SnBa2OF6 (space group Cc); DFT (r2SCAN); energy separation between the two highest valence bands: 0.14 eV
Tl3Ca (space group Pm-3m), (111) surface plane, 22.0 Å film; rMS-RPBEl; vacuum work function: 3.37 eV
AlCd2AgO4 (space group I-42m); HSE06 with spin–orbit coupling; electrical conductivity per relaxation time σ/τ of the undoped material at 900 K: 0.0035 ×10¹⁸ per Ω m s
eta-Fe5Si3, gallium atom occupying an iron lattice site (GaFe) (15-fold site), 1 in 20; PET-OMat-S (machine-learned potential); ΔE_sub: 0.91 eV
LaRh3GeB (space group Cmcm); DFT (r2SCAN); DOS(EF): 0.28 per eV per atom
Bi2Sr2O7 (space group Imma), hydrogen at an interstitial site (H_i); r2SCAN with HSE06 band edges; (0/1+) level's depth below the conduction band minimum: 0.01 eV
cubic perovskite ZrPbO3; hybrid DFT (HSE06); clamped-ion dielectric permittivity ε(∞): 5.72; optical index n: 2.39; n_max − n_min: 0.000; reflectance R (hν < Eg): 0.168; high-frequency polarizability α∞: 10.5 Å³ per formula unit; vs lab value: ZrPbO3 (Pbam): electronic permittivity 4.8, refractive index 2.18 (at 589 nm, middle principal value)
HfGeO4 (space group Cmmm); hybrid DFT (HSE06); computed energy band gap: 3.39 eV
GaHg2AgSe4 (space group I-42m); PET-OMat-S+D3(BJ) (machine-learned potential); lowest Γ-point phonon frequency excluding acoustic modes (imaginary reported as negative): 18.04 cm-1
AgCrZrS4 (space group Cm); DFT (r2SCAN); shortest Cr–S distance: 2.44 Å; shortest Zr–S distance: 2.53 Å; shortest Ag–S distance: 2.59 Å
W2Ta3 (space group I4/mmm), neutral tantalum vacancy (VTa) (8-fold site), 25-atom cell; hybrid DFT (HSE06); N(E) within ~0.4 eV of EF: 0.773 states/eV per atom
C32H34N4O6 (space group P-1); r2SCAN+rVV10 shifted to the HSE06 gap; refractive index n at 19° from [010] (λ = 589 nm): 1.58; refractive index n for 589 nm light polarised at 41° to the c axis: 1.86; RI at 589 nm (vibration direction 38° from a): 2.17
NbV2Al (space group P4/mmm); DFT (r2SCAN); ΔEf: -0.26 eV/atom
amorphous Ti53Ta30Nb11Si6 oxide; r2SCAN+rVV10 (remark: a learned potential made the glass); ⟨Z*⟩ of Nb: 6.58 e; ⟨Z*⟩ of O: -2.55 e; ⟨Z*⟩ of Si: 4.12 e; ⟨Z*⟩ of Ta: 6.29 e; ⟨Z*⟩ of Ti: 5.14 e
TcNd6O12 (space group R-3); DFT (r2SCAN); local magnetic moment on Tc excluding 4f moments: 0.57 Bohr magnetons
InBaSb (space group Cm); r2SCAN+rVV10; mh at 6° to [100]: 0.54 mₑ; b-axis hole effective mass: 0.90 mₑ; hole mass 6° off the ab-plane normal: 1.5 mₑ